Simulation summary

CaZnOSe [P63mc] by r²SCAN -> Kurtz–Perry effective second-harmonic generation coefficient d_KP 3.93 pm/V, maximum second-order NLO coefficient d for co-polarized fundamental and SH waves 6.44 pm/V, Miller's ratio 0.067 pm/V
Zn4Se3S [P-43m] by r²SCAN -> Kurtz–Perry effective second-harmonic generation coefficient d_KP 15.8 pm/V, maximum second-order NLO coefficient d for co-polarized fundamental and SH waves 21.6 pm/V, optical refractive index 2.481, Miller's ratio 0.116 pm/V